Calculated properties

Li3N in P6/mmm was studied in Boltzmann transport at a constant relaxation time (r2SCAN's bands fitted to HSE06's, with spin-orbit coupling), where its peak power factor with electrons at 600 K for 10 fs equals 29.8 μW/(cm K²), its peak power factor with electrons at 600 K for 10 fs along the best axis equals 36.0 μW/(cm K²), its peak power factor with holes at 600 K for 10 fs equals 41.6 μW/(cm K²), its peak power factor with holes at 600 K for 10 fs along the best axis equals 59.4 μW/(cm K²), its conductivity mass with 10²¹ electrons per cm³ at 600 K equals 0.45 mₑ and its Seebeck coefficient with 10²¹ electrons per cm³ at 600 K from the bands alone equals -64 μV/K.